Simulation summary

Within DFT (r2SCAN), tetragonal AgPd₂Ca (P4/mmm, tetragonal) is found to have a CIE L* of 75, an a* coordinate in CIELAB color space of 4, a b* of 4 and a CIE 1976 a,b chroma of 5.
Within DFT (r2SCAN), monoclinic Al₃Ag₇La₂ (P2/m, monoclinic) is found to have a CIE L* of 80, an a* coordinate in CIELAB color space of -1, a b* of 11 and a CIE 1976 a,b chroma of 11.
tetragonal Al₃Hf₂Ge₃ (P4̄m2, tetragonal) was studied in DFT (r2SCAN), where its CIE L* equals 80, its a* coordinate in CIELAB color space equals 0.00, its b* equals -1 and its CIE 1976 a,b chroma equals 1.
cubic IrMoNbZr (F4̄3m, cubic) was studied in DFT (r2SCAN), where its CIE L* equals 83, its a* coordinate in CIELAB color space equals -4, its b* equals -2 and its CIE 1976 a,b chroma equals 4.